Computed values

monoclinic YAt<sub>3</sub> (C2/m)
functional: r²SCAN+rVV10
calculated band gap: 2.5 eV

monoclinic Cs<sub>3</sub>Al<sub>3</sub>OSe<sub>4</sub>S (P2<sub>1</sub>/c)
functional: Boltzmann equation in r²SCAN
share of the lattice thermal conductivity that is tunnelling between modes at 300 K by the Boltzmann equation in r2SCAN: 60.00 %
ratio of the best direction's lattice thermal conductivity to the worst's at 300 K by the Boltzmann equation in r2SCAN: 2.87
lattice thermal conductivity in its worst direction at 300 K by the Boltzmann equation in r2SCAN: 0.20 W/(m K)
mean width of the phonons, as a share of their frequency, at 300 K by the Boltzmann equation in r2SCAN: 6.80 %
mean lattice thermal conductivity in r2SCAN at 300 K: 0.38 W/(m K)